Formula; Symmetry; Functional; Result
Ta₄N₃; I4/mmm; r²SCAN+SOC; "cell volume 164.5 Å³; number of formula units Z 2"
Ti₃Se; Cmcm; MACE-MPA-0 (machine-learned potential); cell volume (Z = 4) 262.7 Å³
YAsO₄; P2₁/c; SevenNet-l3i5 (machine-learned potential); "cell volume 136.5 Å³; number of atoms in the cell 12; volume per atom 11.37 Å³"
beta-Mg3As2; P-3m1; PBEsol; cell volume (Z = 1) 105.1 Å³
Mo3Ir2Cu3; Amm2; PET-MAD-S 1.6 (machine-learned potential); cell volume (16 atoms) 223.8 Å³
BiMo₂O₇; Cmcm; r²SCAN+rVV10; "cell volume 538.4 Å³; number of formula units Z 4; volume per atom 13.46 Å³"
BC8 Si; -; PET-MAD-S 1.6 (machine-learned potential); cell volume (16 atoms) 293.7 Å³
Rb₂NiF₆; Fm3̄m; r²SCAN+U; "cell volume 593.6 Å³; number of formula units Z 4"